DFT results

With r²SCAN+rVV10, we obtain for Ca3AsP (P21/c, No. 14) (300 K) a lattice thermal conductivity within one 100 nm grain (a) of 1.8 W/(m K), a lattice thermal conductivity within one 100 nm grain (b) of 1.5 W/(m K) and a lattice thermal conductivity within one 100 nm grain (c) of 2.0 W/(m K).
With DFT (r2SCAN), we obtain for corundum-type Rh2O3 a density of 7.97 g/cm³ and a cohesive energy of 4.77 eV/atom. In the lab, it shows a density of 8.2 g/cm³ (hexagonal, 298 K).
Calculations on Te vacancy in Ba3SnTeS4 (Cmcm) with hybrid DFT (HSE06) (remark: further charges may be stable) yield a transition level above valence band (+2/0) of 0.91 eV and a transition level below conduction band (+2/0) of 1.85 eV.
Calculations on ScSeCl (Pmmn, No. 59) with DFT (r2SCAN) yield a calculated smallest direct gap of 1.813 eV.
With DFT (r2SCAN), we obtain for the strontium magnesium gold arsenide Sr2MgAu3As4 (P-4m2, No. 115) a unscreened plasma energy of free electrons of 3.96 eV, a least unscreened plasma energy over polarisations of 1.57 eV, a lowest plasmon of 12.96 eV, a sunlight absorbed by an opaque piece of 55 %, a daylight through a 10 nm film of 37 % and a width of hyperbolic range of 0.71 eV.
Calculations on the manganese cobalt germanide MnCoGe2 (P21/m, No. 11) with DFT (r2SCAN) yield a formation energy of -0.12 eV/atom.
Calculations on the Pt(i) defect in platinum tin sulfide Pt2SnS6 (C2/m, No. 12) with r²SCAN+rVV10 with HSE06 band edges yield a zero phonon line (electron capture at charge +1) of 0.97 eV, a relaxation energy (electron capture at charge +1) of 0.25 eV, an emission peak if radiative (electron capture at charge +1) of 0.71 eV and an emission width at 300 K (electron capture at charge +1) of 0.27 eV.
Calculations on the Ba-Cu-Al compound BaCu3Al2 (Cmcm, No. 63) with DFT (r2SCAN) yield a formation energy of -0.25 eV/atom.
With DFT (r2SCAN), we obtain for the Fe-Pd-Cu compound Fe4Pd5Cu (P4/mmm, No. 123) a magnetic moment of 1.42 μB/atom.
Calculations on Zn4Si2O7(OH)2 (Cm) with DFT (r2SCAN) yield an electron effective mass of 0.45 m_e.
Calculations on the Ta-V-Ir compound TaVIr2 (P4/mmm, No. 123) (2/2 superlattice) with PET-OMat-S (machine-learned potential) yield a volume of 15.0 Å³/atom.
Calculations on the Pt-Cu-Al compound Pt6Cu5Al (Cmmm, No. 65) with DFT (r2SCAN) yield a reflectance (450 nm) of 54 %, a reflectance (550 nm) of 56 %, a reflectance (633 nm) of 59 % and a reflectance (650 nm) of 60 %.
Calculations on the lanthanum palladium oxide La2Pd2O5 (P42/m, No. 84) with DFT (r2SCAN) yield an isochoric specific heat at 298 K of 0.321 J/(g K).
Calculations on the (101) surface of BaZnPF (P4/nmm) (ending in Ba over ZnF, from the bulk band edges) with hybrid DFT (HSE06) yield a surface electron affinity of 1.43 eV.
Calculations on C on O's site in delafossite YCuO2 (R-3m) with r²SCAN with HSE06 band edges yield a unpaired electrons (charge +4) of 0.00, a unpaired electrons (charge +3) of 1, a unpaired electrons (charge +2) of 0.00, a unpaired electrons (charge 0) of 2, a unpaired electrons (charge -1) of 1 and a unpaired electrons (charge -2) of 0.00.
With r²SCAN+U, we obtain for the (100) face of manganese niobium fluoride MnNbF6 (Fm-3m, No. 225) (F termination above MnNbF4) a surface energy of 0.23 J/m2.
Calculations on La4SnBiON (Pmn21, No. 31) with DFT (r2SCAN) yield a volume of 29.5 Å³/atom.
Calculations on a Nb3B2 (100)/V2B3 (010) junction with r²SCAN+rVV10 yield a work of separation of 5.16 J/m², a shortest distance across of 1.77 Å and a contact potential of 0.39 eV.
Calculations on the Ca-Ni-Sn compound CaNi9Sn2 (P4/mbm, No. 127) with DFT (r2SCAN) yield a mean Bader charge (Ca) of 1.37 e, a mean Bader charge (Ni) of -0.23 e and a mean Bader charge (Sn) of 0.35 e.
Calculations on the (101) face of La-Fe-Co-In compound La6FeCoIn2 (I4mm, No. 107) (Co termination above La3In and Fe) with DFT (r2SCAN) yield a work function of 3.43 eV.
Calculations on the mercury cadmium sulfide Hg2CdS3 (Cmc21, No. 36) with r²SCAN+rVV10 yield a distance to the next valence band of 0.00 eV.
With DFT (r2SCAN), we obtain for the V-W-Cr-Mn compound VWCrMn (F-43m, No. 216) an electrons per atom (filled shells, V 3d) of 3.8, a band centre from the Fermi level (filled shells, V 3d) of -2.33 eV, an electrons per atom (filled shells, W 5d) of 5.0, a band centre from the Fermi level (filled shells, W 5d) of -3.21 eV, an electrons per atom (filled shells, Cr 3d) of 5.2 and a band centre from the Fermi level (filled shells, Cr 3d) of -2.27 eV.
With r²SCAN with HSE06 band edges, we obtain for the Er(Li) defect in lithium niobium oxide Li3NbO4 (I-43m, No. 217) (remark: further charges may be stable; 4f levels left out) a transition level above valence band (+2/+1) of 4.26 eV, a transition level below conduction band (+2/+1) of 1.26 eV, a transition level above valence band (+1/0) of 4.56 eV and a transition level below conduction band (+1/0) of 0.95 eV.
Calculations on the P(O) defect (site 2 of 3) in huntite CaMg3C4O12 (substitution level 1/24) with DFT (r2SCAN) yield a substitution energy of 6.97 eV.
With MACE-MPA-0+D3(BJ) (machine-learned potential), we obtain for a freestanding sheet of hafnium tin selenide HfSnSe4 (P21/m, No. 11) (2 layers thick) a cleavage energy of 0.39 J/m2.
Calculations on Mg6SiO8 (Fm-3m, No. 225) with DFT (r2SCAN) yield a mean on site force constant (Mg) of 201 N/m, a mean on site force constant (Si) of 467 N/m and a mean on site force constant (O) of 243 N/m.
With hybrid DFT (HSE06), we obtain for PbZnSSe (Cm, No. 8) a calculated band gap of 1.63 eV.
Calculations on a random alloy of Hg0.636Pb0.364Te (Cm) with r²SCAN+rVV10 (remark: The cell didn't keep the structure that is given, since its atoms moved up to 2.8 Å from their sites and it was strained by 33%, so its values are those of a distorted form; The semilocal gap was 0.11 eV narrower at other k-points than at the end members' valleys, so the gap is too wide by about that) yield a formation energy of -0.20 eV/atom.
With DFT (r2SCAN), we obtain for the gadolinium copper germanide Gd3Cu4Ge4 (Immm, No. 71) a volume of 17.8 Å³/atom.
Calculations on In2GaSbAs2 (I-4m2, No. 119) with DFT-PBEsol yield a bulk modulus of 53 GPa.
Calculations on the (010) surface of YbPdIn2 (Cmcm) (ending in Yb over 2 In) with DFT (r2SCAN) yield a tensile surface stress averaged over directions of 0.5 N/m.
With DFT (r2SCAN), we obtain for YO(OH) (I4/m, No. 87) a shear modulus of 19 GPa and a Young's modulus of 52 GPa.